Calculated properties

Li2NaAgS2 [P-4m2, tetragonal]; LDA; unit cell volume: 104.4 Å³; number of formula units Z: 1
Au6LiAgZn4 [I4/mmm]; AM05; unit cell volume (24 atoms): 375.5 Å³
LuGeF7 [P212121]; r²SCAN; unit cell volume: 457.9 Å³; number of formula units Z: 4
PbZnS2 [Cm, monoclinic]; PW91; unit cell volume (Z = 2): 208.4 Å³
W5Fe [P4/mmm, tetragonal]; GGA-PBEsol; unit cell volume: 89.65 Å³; number of atoms in the cell: 6; volume per atom: 14.94 Å³
Ba2SrTl3S3Cl3 [Cm, monoclinic]; sX-LDA; unit cell volume (Z = 2): 751.2 Å³
LiYb2In3 [P3m1, trigonal]; r²SCAN; unit cell volume: 153.4 Å³; number of formula units Z: 1; volume per atom: 25.56 Å³
Rh3Sn [I4/mmm]; r²SCAN; unit cell volume (8 atoms): 121.0 Å³
Cs2ThU3O12 [R-3m, rhombohedral]; r²SCAN; unit cell volume (hexagonal axes): 1086 Å³; number of atoms in the cell: 54; volume per atom: 20.12 Å³
Sr2AuP [Fm-3m, cubic]; HSE06; unit cell volume: 426.7 Å³; number of atoms in the cell: 16; volume per atom: 26.67 Å³
ReGe2 [C2/m, monoclinic]; r²SCAN; unit cell volume: 193.1 Å³; number of atoms in the cell: 12
LaPb7 [P4/mmm, tetragonal]; r²SCAN; unit cell volume: 494.1 Å³; number of atoms in the cell: 16
calcio-olivine (Ca2SiO4); r²SCAN; unit cell volume (28 atoms): 383.9 Å³
Sr2AlSbO6 [I4/m, tetragonal]; r²SCAN; unit cell volume (Z = 2): 234.7 Å³
V3Co4Ge2Si2 [Immm, orthorhombic]; GGA-PBEsol; unit cell volume: 268.5 Å³; number of atoms in the cell: 22
Na2InH5 [P4/mmm, tetragonal]; r²SCAN; unit cell volume (Z = 1): 116.8 Å³; volume per atom: 14.60 Å³
GaAlTe2Se [Cc, monoclinic]; HSE06; unit cell volume (20 atoms): 611.3 Å³
RbKPbSnBr2Cl4 [P-1, triclinic]; r2SCAN+rVV10; unit cell volume: 654.0 Å³; number of formula units Z: 2
CaMgPd [Pnma, orthorhombic]; r²SCAN; unit cell volume (Z = 4): 268.2 Å³
KBaAs [P63/mmc]; r²SCAN; unit cell volume (6 atoms): 200.9 Å³
Hf2Se3S [P-3m1, trigonal]; PBE+D3(BJ); unit cell volume: 284.5 Å³; number of formula units Z: 2
Sc5Ni4Pd [P4/mmm]; r²SCAN; unit cell volume (10 atoms): 160.4 Å³; volume per atom: 16.04 Å³
Cu4HgCdS4 [C2, monoclinic]; r²SCAN; unit cell volume: 757.2 Å³; number of formula units Z: 4
KCd2InTe2Se2 [Fmm2]; MACE-MPA-0 (machine-learned potential); unit cell volume (Z = 4): 1137 Å³